First-principles data

Formula  Space group  Method  Result
HfMoSe2Te2  P2/m  rev-vdW-DF2  unit cell volume 146.7 Å³; number of formula units Z 1; volume per atom 24.44 Å³
C36 TiCo2  P63/mmc  MACE-MPA-0 (machine-learned potential)  unit cell volume (Z = 8) 299.8 Å³
CuIn3Si2  P-1  DFT-r2SCAN  cell volume V 1567 Å³; number of formula units Z 12
BeB2C2  Imm2  DFT-HSE06  volume of the unit cell 155.6 Å³; number of formula units Z 4; volume per atom 7.780 Å³
Ca2Tl9N  P-3m1  r²SCAN+rVV10  unit cell volume (Z = 1) 320.3 Å³
KMgSbCl6  P312  DFT-r2SCAN  volume of the conventional unit cell (Z = 1) 267.4 Å³
ScNi4P3  P4/mmm  DFT-r2SCAN  volume of the conventional unit cell 99.60 Å³; number of formula units Z 1
GdNb3Mo2H4  P4/mmm  DFT-r2SCAN  unit-cell volume 248.8 Å³; number of atoms in the cell 20
RbYSTe  R3m  DFT-PBEsol  unit cell volume (hexagonal axes) 369.7 Å³; number of formula units Z 3
In4Te3Se  P2/c  r²SCAN+rVV10  unit-cell volume 454.4 Å³; number of atoms in the cell 16
NbW  P4/nmm  DFT-r2SCAN  unit cell volume (Z = 2) 67.30 Å³; volume per atom 16.82 Å³
Ca2MgCu4Ge3  P-4m2  DFT-r2SCAN  unit cell volume (10 atoms) 176.5 Å³; volume per atom 17.65 Å³